First-principles data

## C30H24N10O2 (P-1)
HSE06 results
computed bandgap energy: 2.96 eV

## P213 RhSi(100) on I41/amd ZrSiO4(110)
r²SCAN+rVV10 results
minimum atom–atom distance between film and substrate: 1.75 Å
interface dipole potential step ΔV: 0.27 eV

## rhombohedral Tl4Ce3ScS8 (R-3m, rhombohedral)
r²SCAN+rVV10 shifted to the HSE06 gap results
RI (long-wavelength limit): 2.48
ε_inf: 6.15
refractive index at 589 nm: 2.72
Δn(λ → ∞): 0.025
double refraction for 589 nm light: 0.032
direct optical absorption onset E_onset at 1 μm⁻¹: 2.10 eV

## orthorhombic TaPt2Pd (Pmmn, orthorhombic), -1.6% (001) biaxial strain
r²SCAN results
electronic density of states near the Fermi level (within about 0.2 eV): 0.382 states/eV per atom
strain energy: 11.72 meV/atom
average in-plane stress (σ_xx + σ_yy)/2 (tensile > 0): -7.762 GPa

## triclinic Ti8O15 (P1, triclinic)
r²SCAN+U results
occupation n_3d per Ti atom: 1.9
occupied Ti 3d band centre relative to the VBM: -5.40 eV
occupation n_2p per O atom: 4.9
occupied O 2p band centre relative to the VBM: -5.02 eV

## orthorhombic Y2ZnGa3 (Imm2, orthorhombic)
r²SCAN results
Y 4d partial density of states at the Fermi level per eV per Y atom: 0.93
Zn 3d partial density of states at the Fermi level per eV per Zn atom: 0.017
Ga 4s partial density of states at the Fermi level per eV per Ga atom: 0.014
Ga 4p partial density of states at the Fermi level per eV per Ga atom: 0.26

## TlTiVO5 (Pna21)
r²SCAN+U results
net spin moment: 0.00 μB per atom

## tetragonal CaLa4Te5 (I4/m, tetragonal)
r²SCAN+rVV10 results
reflectance dip wavelength: 510 nm
dip reflectivity R_dip: 11 %

## hexagonal Cu3BrCl3 (P63/m, hexagonal)
r²SCAN+rVV10 results
spontaneous magnetization: 0.028 T
spin polarization ratio at the Fermi level: -20 %

## orthorhombic In3Al2N4As (Imm2, orthorhombic)
SCAN results
computed bandgap energy: 0.00 eV

## orthorhombic AuGaBi3 (Ima2, orthorhombic)
r²SCAN+rVV10 results
EFG tensor eigenvalue V_zz for Ga: 10.0 ×10²¹ V/m²
gallium electric field gradient (EFG) asymmetry parameter: 0.92
absolute value of the nuclear quadrupole coupling constant of gallium: 41.5 MHz
Ga NQR frequency ν_NQR (highest line): 23.5 MHz

## tetragonal La2MgCo (P4/mmm, tetragonal)
r²SCAN results
La 5d partial density of states at the Fermi level per eV per La atom: 0.71
La 4f partial density of states at the Fermi level per eV per La atom: 0.098
Co 3d partial density of states at the Fermi level per eV per Co atom: 0.28

## monoclinic Gd2Cu(SeO3)4 (P21/c, monoclinic)
r²SCAN results
CBM effective mass: 7.10 m_0

## tetragonal Cd3Hg2S4Se (I-4m2, tetragonal)
Stillinger-Weber (force field) results
frequency of the lowest Γ-point optical mode (negative values denote imaginary frequencies): 49.25 cm⁻¹

## rhombohedral Y2Ni17 (R-3m, rhombohedral)
r²SCAN results
Y 4d partial density of states at the Fermi level per eV per Y atom: 0.22
Ni 3d partial density of states at the Fermi level per eV per Ni atom: 1.04

## triclinic Ba3Ga4O9 (P-1, triclinic)
r²SCAN results
highest polar LO phonon frequency: 760 cm⁻¹